Calculated properties

compound & symmetry & functional & result \\
\hline
Br$_{7}$Mg$_{2}$Tl$_{3}$ & No. 65 & r2SCAN+SOC & magnitude of the valence-band spin splitting 0.00 meV; valence-band spin-splitting coefficient α 0.00 eV Å; magnitude of the conduction-band spin splitting 0.00 meV; coefficient α of the linear-in-k spin splitting in the conduction band 0.00 eV Å \\
Li$_{3}$O$_{6}$SbZn$_{2}$ & No. 12 & r2SCAN+SOC & magnitude of the valence-band spin splitting 0.00 meV; valence-band spin-splitting coefficient α 0.00 eV Å; magnitude of the conduction-band spin splitting 0.00 meV; coefficient α of the linear-in-k spin splitting in the conduction band 0.00 eV Å \\
Br$_{6}$In$_{2}$Sn & No. 146 & r2SCAN+SOC & magnitude of the valence-band spin splitting 21 meV; magnitude of the conduction-band spin splitting 0.00 meV \\
C30H30N4O8 & P-1 & r2SCAN+SOC & magnitude of the valence-band spin splitting 0.00 meV; valence-band spin-splitting coefficient α 0.00 eV Å; magnitude of the conduction-band spin splitting 0.00 meV; coefficient α of the linear-in-k spin splitting in the conduction band 0.00 eV Å \\
CsKLi4Sb2 & Pmm2 & r2SCAN+SOC & magnitude of the valence-band spin splitting 0.00 meV; magnitude of the conduction-band spin splitting 0.00 meV; coefficient α of the linear-in-k spin splitting in the conduction band 0.16 eV Å \\
BrCl$_{3}$Cs$_{4}$ & No. 65 & r2SCAN+SOC & magnitude of the valence-band spin splitting 0.00 meV; valence-band spin-splitting coefficient α 0.00 eV Å; magnitude of the conduction-band spin splitting 0.00 meV; coefficient α of the linear-in-k spin splitting in the conduction band 0.00 eV Å \\